Calculated properties

Q: What does BEEF-vdW give for GaAl3P3N (space group Amm2)?
A: The elastic-constant Debye temperature T_D is 384.9 K.